## Cu₃Sr₂BaO₆ (P4/mmm)
r2SCAN results
energy above the ground-state hull: 94 meV per atom
E_coh: 4.68 eV/atom
density of states at the Fermi level: 0.52 per eV per atom
γ_band: 14.6 mJ/(mol K²)
volumetric mass density: 5.58 g cm⁻³

## FeMn₂Ge (F-43m)
r2SCAN results
energy above the ground-state hull: 88 meV per atom
E_coh: 3.80 eV/atom
density of states at the Fermi level: 0.59 per eV per atom
γ_band: 5.52 mJ/(mol K²)
volumetric mass density: 7.68 g cm⁻³